Calculated properties

## orthorhombic beryllium silicon nitride
HSE06 results
cell volume V (16 atoms): 132.5 Å³

## CrRu in P63/mmc
r²SCAN results
cell volume V (Z = 6): 150.7 Å³

## Cd1 F3 H3 Sn1 in Pmmm
SevenNet-l3i5 (machine-learned potential) results
cell volume V: 149.8 Å³
number of atoms in the cell: 8

## SrMn(CO3)2 in P-1
r2SCAN+U results
cell volume V (20 atoms): 240.4 Å³
volume per atom: 12.02 Å³

## Cl6 Pb1 Rb1 Tb1 in P3̄1c
r2SCAN+rVV10 results
cell volume V: 606.8 Å³
number of atoms in the cell: 18

## Fe7Co9 in I4/mmm
EAM (force field) results
cell volume V: 363.1 Å³
number of atoms in the cell: 32

## Ag2 Au9 Cu1 in Cmmm
HISS results
cell volume V: 410.3 Å³
number of atoms in the cell: 24
volume per atom: 17.10 Å³

## Cs6 I4 S1 in R3̄c
r2SCAN+rVV10 results
cell volume V (hexagonal axes): 3410 Å³
number of atoms in the cell: 66
volume per atom: 51.67 Å³

## Ta2 W3 Zr1 in P4/mmm
HSE06 results
cell volume V: 104.3 Å³
number of atoms in the cell: 6

## Co2B3 in P63/mmc
r2SCAN+rVV10 results
cell volume V: 78.98 Å³
number of formula units Z: 2
volume per atom: 7.898 Å³

## Mn1 N4 Th2 in I4/mmm
r²SCAN results
cell volume V: 181.3 Å³
number of formula units Z: 2

## Au2 Mn1 O4 Si1 in Pc
PBE+U results
cell volume V (Z = 2): 250.4 Å³
volume per atom: 15.65 Å³

## dimanganese phosphide in F4̄3m
r²SCAN results
cell volume V (Z = 4): 170.6 Å³

## Ge4 N4 O1 S1 in Cm
SevenNet-0+D3(BJ) (machine-learned potential) results
cell volume V (20 atoms): 289.3 Å³
volume per atom: 14.46 Å³

## Heusler Cu₂ZnAl
rSCAN results
cell volume V (16 atoms): 202.9 Å³

## K7 Na1 Se4 in P4̄3m
GGA-PBEsol results
cell volume V: 426.4 Å³
number of formula units Z: 1

## Ni1 Sc1 Si1 in Pnma
r²SCAN results
cell volume V: 176.6 Å³
number of formula units Z: 4

## thorium nitride chloride in P4/nmm
vdW-DF-cx results
cell volume V (Z = 2): 113.8 Å³

## B1 Ga1 Ti3 in Pm3̄m
HSE06 results
cell volume V: 75.02 Å³
number of atoms in the cell: 5

## O12 W1 Y6 in R3̄
HSE06 results
cell volume V (hexagonal axes, 57 atoms): 765.4 Å³

## Cs1 F6 K2 V1 in P2₁/c
r2SCAN+U results
cell volume V: 368.4 Å³
number of atoms in the cell: 20

## As1 S2 Sn1 Y4 in P2/m
PET-OMAD-S (machine-learned potential) results
cell volume V (Z = 1): 186.3 Å³
volume per atom: 23.29 Å³

## FePO4 in Cc
r2SCAN+U results
cell volume V: 398.6 Å³
number of atoms in the cell: 24
volume per atom: 16.61 Å³

## Al6 Cr6 Mn1 in Immm
GGA-PBEsol results
cell volume V: 356.8 Å³
number of formula units Z: 2